Simulation summary

1. ordered W0.5Mo0.5Te2 [No. 35]: r2SCAN + spin-orbit coupling (remark: The undoped crystal's own electrons and holes change the coefficient by 10 μV/K or more up to 10¹⁹ per cm³ at 900 K, and the second set's often at heavier doping and lower temperature too. Those values hang on the gap, and on giving electrons and holes the same relaxation time. r2SCAN usually makes a gap too narrow. HSE06 gives these bands a gap of 1.07 eV) σa/τ (undoped, 600 K) 0.0027 ×10¹⁸ per Ω m s, σa/τ (undoped, 900 K) 0.079 ×10¹⁸ per Ω m s, b-axis electrical conductivity per relaxation time σ/τ of the undoped material at 600 K 0.0012 ×10¹⁸ per Ω m s, b-axis electrical conductivity per relaxation time σ/τ of the undoped material at 900 K 0.038 ×10¹⁸ per Ω m s, ratio of c-axis electrical conductivity to relaxation time at 600 K without doping 0.0032 ×10¹⁸ per Ω m s, ratio of c-axis electrical conductivity to relaxation time at 900 K without doping 0.094 ×10¹⁸ per Ω m s
2. VFe8 [No. 139], biaxial ε∥ = +0.75%, (001) plane: MACE-MPA-0 (machine-learned potential) volume 12 Å3/atom
3. corundum-type Mg4Ta2O9 [P-3c1], on the r2SCAN structure: r2SCAN with independent particles and HSE06's gap, where absorption reaches 1 per μm calculated optical gap 6.01 eV
4. EuAcPd4 [No. 216]: r²SCAN saturation magnetic polarisation Js 0.69 T, electron spin polarisation at εF -6 %
5. betaII-Li2MnSiO4, at a temperature of 300 K: r2SCAN+U intragrain lattice thermal conductivity along a for a grain size of 100 nm 8.6 W/mK, intragranular κ_lat along the b axis (grain size 100 nm) 3.8 W/mK, κL along c in a single 100 nm grain 5.8 W/mK
6. Zn4OS3 [No. 31]: DD-RSH-CAM calculated bandgap energy 3.7 eV
7. MgSnTeO6 [No. 163]: HSE calculated Eg (direct) 3.14 eV, calculated band-gap energy (incl. SOC) 3.12 eV, calculated lowest direct bandgap including spin-orbit interaction 3.15 eV
8. Mg2O(SO4) [No. 12]: r²SCAN electronic dielectric constant 2.38, refraction index 1.54, birefringence 0.024, normal-incidence reflectivity from ε∞ 0.046, electronic polarizability 7.60 Å³ per formula unit, ωLO,max 1313 cm-1